DFT results

At the DFT-r2SCAN level, C14 Mn2Nb shows a bulk elastic modulus of 112 GPa.
According to MACE-MPA-0 (machine-learned potential), cubic NiTa3 [Pm-3n, no. 223] has a bulk elastic modulus of 173 GPa.
At the r2SCAN+rVV10 level, La3Bi2Te [P-3m1] shows a bulk elastic modulus of 56 GPa.
According to DFT-r2SCAN, hexagonal BErNi4 [P6/mmm, no. 191] has a bulk elastic modulus of 180 GPa.
According to DFT-PBEsol, rhombohedral B8Cd4SnZr5 [R3m, no. 160] has a bulk elastic modulus of 136 GPa.
At the DFT-r2SCAN level, tetragonal Hf3Te [I-4, no. 82] shows a bulk elastic modulus of 122 GPa.
At the DFT-r2SCAN level, orthorhombic CuNaS3Th [Cmcm, no. 63] shows a bulk elastic modulus of 39 GPa.
At the DFT-PBEsol level, tetragonal CdGe2MgP4 [I-4, no. 82] shows a bulk elastic modulus of 71 GPa.
According to DFT-r2SCAN, monoclinic CuNi [Cm, no. 8] has a bulk elastic modulus of 188 GPa.
At the DFT-r2SCAN level, tetragonal AuCaGa6 [P4/mmm, no. 123] shows a bulk elastic modulus of 68 GPa.
At the DFT-r2SCAN level, CsK2Sb [Fm-3m] shows a bulk elastic modulus of 15 GPa.
Experiment gives TeTm (Fm-3m) a bulk modulus of 46 GPa. According to DFT-r2SCAN, hexagonal TeTm [P-6m2, no. 187] has a bulk elastic modulus of 68 GPa.
At the DFT-r2SCAN level, hexagonal BNi4Y [P6/mmm, no. 191] shows a bulk elastic modulus of 174 GPa.
At the DFT-PBEsol level, hexagonal H3PdRb [P6_3/mmc, no. 194] shows a bulk elastic modulus of 27 GPa.
At the DFT-r2SCAN level, VMnFeGe [F-43m] shows a bulk elastic modulus of 258 GPa.
According to DFT-r2SCAN, monoclinic La3S8Y4 [C2/m, no. 12] has a bulk elastic modulus of 78 GPa.